AlBiNi<sub>2</sub>Ti<sub>2</sub> (space group I-42d), Ta at the Ti position, 1/8 substitution; r²SCAN; calculated largest gap near E<sub>F</sub> 0.629 eV; calculated energy gap between occupied and unoccupied states 0.000 eV
La<sub>2</sub>NaTe<sub>4</sub>Tl (space group P2/m); HSE; calculated largest gap near E<sub>F</sub> 1.556 eV; calculated energy gap between occupied and unoccupied states 1.556 eV
Al<sub>3</sub>AsP<sub>2</sub> (space group P3m1), neutral missing As atom, supercell size: 24 atoms; r²SCAN (remark: doubtful); calculated largest gap near E<sub>F</sub> 0.597 eV
AuCdCsSe<sub>2</sub> (space group C2/m), neutral missing Au atom, supercell size: 30 atoms; HSE; calculated largest gap near E<sub>F</sub> 2.510 eV; calculated energy gap between occupied and unoccupied states 0.000 eV; largest atomic spin magnetic moment 0.257 μ_B
AlFeH<sub>6</sub>Na (space group P312), neutral antisite Al on the Fe sublattice, supercell size: 72 atoms; LDA; calculated largest gap near E<sub>F</sub> 1.016 eV; calculated energy gap between occupied and unoccupied states 0.000 eV
Ca2SbAt (space group R-3m); mBEEF; calculated largest gap near E<sub>F</sub> 1.735 eV; calculated energy gap between occupied and unoccupied states 1.735 eV
Cd<sub>3</sub>Se<sub>7</sub>Zn<sub>4</sub> (space group R3), neutral missing Zn atom (site 2 of 2), supercell size: 42 atoms; HSE; calculated largest gap near E<sub>F</sub> 1.895 eV; calculated energy gap between occupied and unoccupied states 0.000 eV
tetragonal zinc orthotitanate, Sn at the Zn position (6-fold site), 1/8 substitution; vdW-DF2; calculated largest gap near E<sub>F</sub> 2.631 eV; calculated energy gap between occupied and unoccupied states 0.000 eV; vs experiment: undoped Zn2TiO4 (cubic inverse spinel, Fd-3m): optical gap 3.56 eV (direct Tauc plot, phase assigned within multiphase powder, diffuse reflectance Tauc plot)
GeO<sub>4</sub>Ti (space group I4<sub>1</sub>md), neutral missing Ti atom, supercell size: 48 atoms; DD-r2SCANH (remark: doubtful: the moment doesn't fit the electron count, so bands are partly filled on this k-mesh); calculated largest gap near E<sub>F</sub> 1.648 eV; calculated energy gap between occupied and unoccupied states 0.000 eV; total spin magnetic moment of the cell 2.5 μ_B; largest atomic spin magnetic moment 0.757 μ_B
BaO<sub>6</sub>Sc<sub>2</sub>Sr<sub>2</sub> (space group I4/mmm); HISS; calculated largest gap near E<sub>F</sub> 3.937 eV; calculated energy gap between occupied and unoccupied states 3.937 eV
Cs2MgFeC6N6 (space group Fm-3m), Al-on-C substitution (Al_C), site fraction 1/12; GW (G0W0 from r2SCAN); calculated largest gap near E<sub>F</sub> 2.592 eV; calculated energy gap between occupied and unoccupied states 1.871 eV
HgSe<sub>8</sub>Zn<sub>7</sub> (space group Pm); PBE0; calculated largest gap near E<sub>F</sub> 2.393 eV; calculated energy gap between occupied and unoccupied states 2.393 eV